{"compound": "Rb3Sc3HfSe8", "space_group": "R-3m, No. 166", "method": "r²SCAN+rVV10 shifted to the HSE06 gap", "refractive index in the long-wavelength limit": 2.44, "high-frequency dielectric constant ε∞": 5.98, "n(589 nm)": 2.72, "optical birefringence (λ → ∞)": 0.225, "optical anisotropy Δn (589 nm)": 0.399, "threshold energy for direct absorption of 1 per micrometer [eV]": 2.75}